DFT results

| Formula | Space group | Method | Result |
|---|---|---|---|
| BaAgZnGe2 | #119 | DFT (r2SCAN) | bare conduction-electron plasma energy Ep 4.47 eV; lowest of the three principal unscreened plasma energies 4.25 eV; energy of the lowest plasmon mode 12.13 eV; solar absorptivity of the opaque material 49 %; visible transmittance T_vis at a film thickness of 10 nm 29 %; bandwidth of hyperbolic dispersion 0.00 eV |
| Sr2SnAs2 | #127 | r2SCAN+rVV10 | bare conduction-electron plasma energy Ep 3.40 eV; energy of the lowest plasmon mode 13.11 eV; solar absorptivity of the opaque material 50 %; bandwidth of hyperbolic dispersion 0.00 eV; mean ε2 over 800–2500 nm (interband only, no Drude term) 18 |
| Ti4PdPt | #123 | DFT (r2SCAN) | bare conduction-electron plasma energy Ep 4.74 eV; lowest of the three principal unscreened plasma energies 3.63 eV; energy of the lowest plasmon mode 11.47 eV; −ε1/ε2 at 633 nm 0.19; solar absorptivity of the opaque material 39 %; visible transmittance T_vis at a film thickness of 10 nm 19 % |
| Sc6C2S | #162 | DFT (r2SCAN) | bare conduction-electron plasma energy Ep 2.07 eV; lowest of the three principal unscreened plasma energies 1.96 eV; energy of the lowest plasmon mode 12.45 eV; solar absorptivity of the opaque material 58 %; visible transmittance T_vis at a film thickness of 10 nm 52 %; bandwidth of hyperbolic dispersion 0.00 eV |